Simulation summary

At the r2SCAN level, Hf₂V₃Ga₄ [P2₁/c] shows a computed band gap in the presence of spin-orbit coupling of 0.00 eV. At the r2SCAN+rVV10 level, TlPrP₂S₇ [P2₁/c] shows an elastic stiffness constant C44 of 13.9 GPa, an elastic stiffness constant C55 of 15.4 GPa, an elastic stiffness constant C66 of 9.1 GPa, an elastic stiffness constant C15 of -0.4 GPa, an elastic stiffness constant C25 of 1.3 GPa and an elastic stiffness constant C35 of -0.6 GPa. At the r2SCAN level, NbAu8Al2 [C2/m] shows a perceptual lightness L* of 83, a CIE 1976 a* coordinate of -1, a yellowness (b*) of 3 and a CIE 1976 a,b chroma of 3. At the r2SCAN level, Tl₂OsCl₂F₄ [C2/m] shows an effective mass of electrons along the crystallographic c axis of 14 m_e and a me*[010] of 47 m_e. According to r2SCAN shifted to the HSE06 gap, Li₂PdRh₂O₆ [C2/m] has a computed absorption edge offset above Eg of 0.05 eV, a direct-transition absorption onset at α = 10 × 10⁴ cm⁻¹ of 2.37 eV, a direct optical absorption coefficient α at λ = 589 nm of 5.0 per μm and a η_max of an ideal 0.5 μm thick solar cell (direct transitions only) of 22.1 %. At the HSE06+BSE level, Ca3CdNb2O9 [P-3m1] shows an exciton binding energy (lowest direct state) of 0.703 eV and a BSE refractive index at 589 nm of 2.103. According to r2SCAN, V₅Cr₄Fe [P4/mmm] has a Curie point of 1430 K, a magnetic transition temperature (MFA) of 2160 K, a Curie–Weiss temperature of -3770 K and a magnon energy bandwidth of 795 meV. At the r2SCAN level, KLiP₂O₆ [P2₁/c] shows an occupation n_3p per K atom of 6.0, a mean energy of the filled potassium 3p states measured from the valence band edge of -10.75 eV, an occupation n_3p per P atom of 1.2, a mean energy of the filled phosphorus 3p states measured from the valence band edge of -5.33 eV, an occupation n_2p per O atom of 5.0 and a mean energy of the filled oxygen 2p states measured from the valence band edge of -2.61 eV. At the r2SCAN level, V₃CoRu₂ [P4/mmm] shows a real part of the dielectric function at 633 nm of 22 and an imaginary part of the relative permittivity at 633 nm of 44. At the r2SCAN level, Fr₂TiTe₃O₁₂ [R3̄m] shows an energy separation between the two highest valence bands of 0.00 eV. At the r2SCAN+rVV10 level, face-centered cubic Pt(111) grown on monoclinic Zn₂V₂O₇(110) (remark: this method failed a lab check: work of separation) shows a work of separation of 1.10 J/m². According to r2SCAN with HSE06 band edges, the barium vacancy in benitoite-type BaSi₄O₉ (remark: further charges may be stable) has a ZPL of the conduction-band-to-defect transition (initial charge state -1) of 4.27 eV, an E_rel (e⁻ capture at q = -1) of 1.47 eV, an avg. phonon energy (e⁻ capture at q = -1) of 90 meV, a Huang–Rhys factor S (lower bound, electron capture, q = -1) of 16.2, a classical electron capture barrier ΔEb (initial charge -1) of 1.33 eV and an Eem (radiative e⁻ capture, initial charge -1) of 2.80 eV.